| Crystal | Symmetry | Functional | Remark | Result |
|---|---|---|---|---|
| BaIr | R$\bar{3}$m | PBEsol | - | volume of the unit cell (hexagonal axes) 425.4 Å³; number of formula units Z 6 |
| WMo2CrC4 | Imm2 | r2SCAN | - | volume of the unit cell (Z = 4) 317.6 Å³ |
| Hf$_{2}$NiGa$_{3}$ | R$\bar{3}$m | PET-OMat-S (machine-learned potential) | - | volume of the unit cell (hexagonal axes) 288.9 Å³; number of formula units Z 3 |
| LaIn$_{2}$HgSi | I4mm | BLYP | doubtful: it relaxed to a cell whose proportions differ from the given one's by over 8% | volume of the unit cell 285.5 Å³; number of atoms in the cell 10 |
| K$_{2}$Mn(PO$_{4}$)$_{2}$ | P$\bar{3}$ | r2SCAN+U | - | volume of the unit cell 182.7 Å³; number of atoms in the cell 13 |
| CaTiN$_{2}$ | P2$_{1}$/c | PBE | - | volume of the unit cell (Z = 4) 251.5 Å³ |
| VPtSSe$_{3}$ | Pm | PBE+D3(BJ) | - | volume of the unit cell (6 atoms) 114.7 Å³ |
| IrPtSi2 | Pmc21 | PBEsol | - | volume of the unit cell 116.0 Å³; number of formula units Z 2; volume per atom 14.50 Å³ |